Computed values

Task: estimate the SevenNet-l3i5+D3(BJ) (machine-learned potential) result for ScIn3N4 (P3m1).
Answer: volume of the conventional unit cell 122.7 Å³, number of atoms in the cell 8 and volume per atom 15.34 Å³

Q: What does HSE give for Na$_{16}$PtSn$_4$Te$_{12}$ (I23)?
A: The cell volume V is 2044 Å³ and the number of formula units Z is 2.

Task: estimate the GGA-PBEsol result for RuCo3Al4 (P4/mmm).
Answer: unit cell volume 94.29 Å³ and number of formula units Z 1

Task: estimate the GGA-PBE result for Li$_4$Zn$_4$As$_3$P (P$\bar{4}$3m).
Answer: conventional cell volume (12 atoms) 207.1 Å³

Q: What does LDA give for Sr2RhAuN (P4/mmm)?
A: The unit cell volume is 103.0 Å³, the number of formula units Z is 1 and the volume per atom is 20.60 Å³.

Q: What does GGA-PBEsol give for Sr$_2$Pb (Pnma)?
A: The volume of the unit cell is 451.3 Å³, the number of formula units Z is 4 and the volume per atom is 37.61 Å³.

Task: estimate the rVV10 result for TiV (P$\bar{6}$m2).
Answer: unit cell volume (Z = 1) 31.14 Å³ and volume per atom 15.57 Å³

Q: What does GFN1-xTB (tight binding) give for Co$_2$NiSi$_6$ (Immm)?
A: The unit-cell volume is 251.4 Å³ and the number of atoms in the cell is 18.

Q: What does r²SCAN give for Mg$_3$Si$_2$ (P4$_3$2$_1$2)?
A: The unit cell volume is 374.6 Å³ and the number of formula units Z is 4.

Task: estimate the SevenNet-l3i5+D3(BJ) (machine-learned potential) result for Ba$_7$CaSn$_8$O$_{24}$ (Pm$\bar{3}$m).
Answer: volume of the unit cell 570.6 Å³, number of formula units Z 1 and volume per atom 14.27 Å³

Task: estimate the r²SCAN+rVV10 result for KNbO$_2$S (P4mm).
Answer: unit cell volume 90.45 Å³ and number of atoms in the cell 5

Task: estimate the HSE06+D3(BJ) result for UNCl (P4/nmm).
Answer: unit-cell volume 104.1 Å³ and number of formula units Z 2

Q: What does GGA-PBEsol give for BaSrAg$_4$O$_4$ (I$\bar{4}$m2)?
A: The cell volume V is 346.6 Å³ and the number of formula units Z is 2.

Task: estimate the LDA result for BN (Fmm2).
Answer: cell volume (8 atoms) 70.69 Å³

Task: estimate the r²SCAN+rVV10 result for Na$_4$PmTb$_3$Te$_8$ (R$\bar{3}$m).
Answer: unit cell volume (hexagonal axes, Z = 3) 1512 Å³

Q: What does GGA-PBEsol give for In$_2$GaAl$_3$P$_6$ (P31m)?
A: The unit cell volume (Z = 1) is 262.9 Å³.

Task: estimate the r²SCAN+rVV10 result for Cu2CdSiTeS3 (Cm).
Answer: volume of the conventional unit cell (Z = 2) 333.0 Å³

Q: What does GGA-PBEsol give for Ir3CuAl4 (P2/m)?
A: The conventional cell volume is 108.4 Å³ and the number of atoms in the cell is 8.

Q: What does r²SCAN give for Cs$_3$AlBrCl$_5$ (F$\bar{4}$3m)?
A: The volume of the unit cell is 2866 Å³ and the number of formula units Z is 8.

Q: What does GGA-PBE give for YB (R$\bar{3}$m)?
A: The unit-cell volume (hexagonal axes) is 205.7 Å³, the number of atoms in the cell is 12 and the volume per atom is 17.14 Å³.

Q: What does r²SCAN give for LaAuS$_2$ (Pmma)?
A: The unit-cell volume (Z = 2) is 203.7 Å³.

Q: What does GGA-PBEsol give for PdNiGe (P2$_1$/m)?
A: The conventional cell volume is 79.67 Å³, the number of atoms in the cell is 6 and the volume per atom is 13.28 Å³.

Q: What does GFN1-xTB (tight binding) give for BC8 Sn?
A: The unit cell volume is 479.3 Å³, the number of atoms in the cell is 16 and the volume per atom is 29.96 Å³.

Task: estimate the GGA-PBEsol result for BaLaPt (P4/nmm).
Answer: conventional cell volume (Z = 2) 196.2 Å³

Q: What does MACE-MPA-0 (machine-learned potential) give for D022 VPd$_3$?
A: The unit-cell volume (8 atoms) is 118.6 Å³ and the volume per atom is 14.82 Å³.

Q: What does PET-OMat-S (machine-learned potential) give for Na$_2$MoF$_6$ (P$\bar{3}$1m)?
A: The unit-cell volume (9 atoms) is 128.0 Å³.

Q: What does r²SCAN give for MoCrB3 (Cmcm)?
A: The volume of the unit cell (20 atoms) is 173.6 Å³ and the volume per atom is 8.680 Å³.

Task: estimate the PET-MAD-S 1.6 (machine-learned potential) result for KAlSe2 (C2).
Answer: unit-cell volume (16 atoms) 550.1 Å³

Task: estimate the GGA-PBEsol result for GaAl$_2$P$_2$Sb (P3m1).
Answer: volume of the unit cell 137.8 Å³ and number of atoms in the cell 6

Q: What does r²SCAN+rVV10 give for Nb2CSe2 (P-3m1)?
A: The unit cell volume is 86.85 Å³ and the number of formula units Z is 1.

Q: What does GGA-PBEsol give for La3O4 (P-3m1)?
A: The volume of the unit cell (Z = 2) is 250.5 Å³.

Task: estimate the GGA-PBE result for Co$_2$RhIr (Pmm2).
Answer: conventional cell volume (4 atoms) 50.64 Å³